Simulation summary

Task: estimate the GGA-PBEsol result for Ba2GaNbO6 [Fm-3m].
Answer: lowest optical phonon at the zone centre (negative if imaginary) 125.6 cm⁻¹, mean electronic relative permittivity 5.112, mean linear thermal expansion coefficient at 300 K 9.271 10⁻⁶/K, mean Grüneisen parameter at 300 K 1.770, heat capacity at constant pressure at 300 K 207.0 J/(mol K) and entropy at 298.15 K 222.7 J/(mol K)

Q: What does r²SCAN give for Ga2AsSb [Pmm2]?
A: The mean linear thermal expansion coefficient at 300 K is 6.333 10⁻⁶/K, the mean Grüneisen parameter at 300 K is 0.767, the heat capacity at constant pressure at 300 K is 94.44 J/(mol K) and the entropy at 298.15 K is 141.72 J/(mol K).

Q: What does r2SCAN+rVV10 give for Ba2BiAs2 [Cmmm]?
A: The energy above hull is 57 meV/atom, the cohesive energy is 3.66 eV/atom, the states at Fermi level is 0.35 per eV per atom, the unenhanced Sommerfeld coefficient is 4.15 mJ/(mol K²), the density is 6.60 g/cm³ and the formation energy with spin-orbit coupling is -1.046 eV/atom.

Q: What does PBEsol+DMFT give for a (001) surface slab of Pd4Ni (film thickness ~9 Å, {100}-oriented with respect to the parent cubic axes, Au in place of the outermost Pd)?
A: The electronic heat capacity coefficient γ is 22.995 mJ/(mol K²).

Task: estimate the r²SCAN result for Cu3Sn with indium occupying 1 out of 10 tin sites.
Answer: volume change on forming from the elements -9.31 %, heat of formation -0.00364 eV/atom and energy above competing phases 0.023 eV/atom

Q: What does PBEsol+DMFT give for V6TeSe [Pm-3]?
A: The electronic heat capacity coefficient γ is 16.272 mJ/(mol K²).

Q: What does r²SCAN give for Sc2PdCuGa4 [Amm2]?
A: The energy above hull is 4 meV/atom, the cohesive energy is 4.09 eV/atom, the states at Fermi level is 0.29 per eV per atom, the unenhanced Sommerfeld coefficient is 5.36 mJ/(mol K²) and the density is 6.86 g/cm³.

Task: estimate the r²SCAN result for Hf2Ni [I4/mcm].
Answer: vibrational entropy (50 K) 16.2 J/(mol K), vibrational entropy (100 K) 47.1 J/(mol K), vibrational entropy (200 K) 91.8 J/(mol K), vibrational entropy (298 K) 120.0 J/(mol K), vibrational entropy (600 K) 171.3 J/(mol K) and vibrational entropy (1000 K) 209.4 J/(mol K)

Task: estimate the r²SCAN result for LaAu2InSi [P4/nmm].
Answer: energy above hull 0.0 meV/atom, cohesive energy 4.31 eV/atom, states at Fermi level 0.35 per eV per atom, unenhanced Sommerfeld coefficient 4.10 mJ/(mol K²), density 10.37 g/cm³ and formation energy with spin-orbit coupling -0.772 eV/atom

Task: estimate the r²SCAN result for Y2MgIr [P4/mmm].
Answer: energy above hull 73 meV/atom, cohesive energy 4.79 eV/atom, states at Fermi level 0.67 per eV per atom, unenhanced Sommerfeld coefficient 6.32 mJ/(mol K²), density 6.82 g/cm³ and formation energy with spin-orbit coupling -0.506 eV/atom

Q: What does r²SCAN give for BaCePd2As2 [P-3m1]?
A: The energy above hull is 0.0 meV/atom, the cohesive energy is 4.55 eV/atom, the states at Fermi level is 0.68 per eV per atom, the unenhanced Sommerfeld coefficient is 9.60 mJ/(mol K²) and the density is 7.46 g/cm³.

Task: estimate the r²SCAN result for AgAlGe2O6 [C2/c].
Answer: isochoric heat capacity (50 K) 41 J/(mol K), isochoric heat capacity (100 K) 86 J/(mol K), isochoric heat capacity (200 K) 146 J/(mol K), isochoric heat capacity (298 K) 180 J/(mol K), isochoric heat capacity (600 K) 225 J/(mol K) and isochoric heat capacity (1000 K) 239 J/(mol K)